DFT results

Within r2SCAN meta-GGA, Ca3Mg2Al4 in C2/m is found to have a single-crystal elastic constant C44 of 36.3 GPa, a single-crystal elastic constant C55 of 32.0 GPa, a single-crystal elastic constant C66 of 45.3 GPa, a single-crystal elastic constant C15 of -9.8 GPa, a single-crystal elastic constant C25 of -1.2 GPa and a single-crystal elastic constant C35 of -11.1 GPa.
Sr2NdN2Cl in P-3m1 was studied in HSE06 hybrid DFT (remark: 4f levels left out), where its calculated band gap equals 1.99 eV.